DFT results

Formula	Symmetry	Case	measured	Functional	Remark	Result
Ca5PoSe4	No. 87	-	-	r²SCAN+rVV10	-	hole effective mass in the ab plane 0.66 m₀; hole effective mass along the c axis 0.94 m₀
ordered CoAs0.5P0.5	No. 31	-	-	HSE06	-	size of the largest magnetic moment inside any cobalt atomic sphere 1.18 μB
Fe4Co	R-3m	-	-	r2SCAN	-	real permittivity ε′ at 633 nm -2.4; imaginary part of the dielectric constant at a wavelength of 633 nm 20
Au7Rb3	No. 65	-	-	HSE06 + spin-orbit coupling	-	electrical conductivity per relaxation time σ/τ of the undoped material at 300 K 200 ×10¹⁸ per Ω m s; electrical conductivity per relaxation time σ/τ of the undoped material at 600 K 200 ×10¹⁸ per Ω m s; electrical conductivity per relaxation time σ/τ of the undoped material at 900 K 200 ×10¹⁸ per Ω m s
Zr3Te (100) on a TiCoSb (100) substrate	-	-	-	r²SCAN+rVV10	this method failed a lab check: work of separation	interface separation energy 2.94 J m⁻²
amorphous indium-germanium-arsenic-selenium (20 at.% In, 25 at.% Ge, 6 at.% As and 49 at.% Se)	-	-	-	r²SCAN+rVV10	a learned potential made the glass	mass density 5.20 g/cm^3
Ag3Mg9Ba	No. 12	-	-	r2SCAN	-	elastic constant C44 34.1 GPa; elastic constant C55 14.9 GPa; elastic constant C66 12.6 GPa; elastic constant C15 -2.1 GPa; elastic constant C25 -3.7 GPa; elastic constant C35 0.0 GPa
Ag3Ni2O4	P63/mmc	-	-	r2SCAN	-	MFA critical temperature Tc 177 K; TCW 176 K; width of the magnon spectrum 172 meV
Pd2LuBaP2	No. 12	-	-	r²SCAN+SOC	-	DOS within ~0.4 eV of EF 0.301 states/eV per atom
Li2ZnGeBr6	P1	-	-	r²SCAN+rVV10	-	VB1–VB2 splitting 0.71 eV
Hg3Se2Br2	No. 12	-	band gap 2.22 eV (direct)	HSE06	-	calculated band gap 2.48 eV
ScCaBO4	No. 11	-	-	HSE06	-	calculated smallest direct gap 5.54 eV; calculated SOC-corrected band gap 5.38 eV
Ti4C2AsS	No. 187	-	-	r2SCAN	-	shortest Ti–C distance 2.16 Å; shortest Ti–S distance 2.51 Å; shortest Ti–As distance 2.61 Å
Au3Ag3H4F2	No. 8	-	-	PBEsol	without LO-TO splitting	top zone-centre optical mode 1845 cm⁻¹
GaPtRuMg	No. 216	-	-	r2SCAN	-	average Bader charge of Mg 1.62 e; average Bader charge of Ru -0.73 e; average Bader charge of Pt -1.47 e; average Bader charge of Ga 0.58 e
Rh5Ti3	No. 65	-	-	r2SCAN	-	E_form -0.82 eV/atom
Zn3Be3S4Te2	No. 156	-	-	PET-OMat-S (machine-learned potential)	-	stiffness matrix element C44 29.92 GPa; Poisson's ratio νH in the Hill approximation 0.265; longitudinal acoustic velocity (polycrystalline average) 5.183 km/s; transverse acoustic velocity vT in polycrystalline form 2.929 km/s; Debye temperature (elastic) 356.9 K
Pd2YO4	No. 88	-	-	r2SCAN	-	reflectance dip wavelength 650 nm; minimum reflectance of the dip 14 %
Ag8Ni	I4/mmm	+3% biaxial strain in the (001) plane, other dimensions held	-	PBEsol	-	calculated band gap 0.00 eV
GaMg2PN4	No. 31	-	-	r2SCAN	-	energy above the convex hull 34 meV/atom; cohesive energy 4.57 eV/atom; ρ 3.88 g/cm^3
Ga2RhTi5	No. 139	-	-	r2SCAN	-	average Bader charge of Ti 0.92 e; average Bader charge of Rh -2.27 e; average Bader charge of Ga -1.15 e
Hf2BiKO6	No. 146	-	-	HSE06	-	ρ 8.342 g/cm^3; average nearest-neighbour interatomic distance 2.126 Å; a 5.780 Å; c 14.47 Å; mean first-shell distance at the Hf site 2.054 Å
C20H18N2O2S2	No. 2	-	-	HSE06	-	calculated band gap 1.94 eV
Li2S (110) on a GaAs (110) substrate	-	-	-	r²SCAN+rVV10	-	interface separation energy 1.12 J m⁻²; minimum distance across the interface d_min 2.46 Å; potential step due to the interface dipole -1.35 eV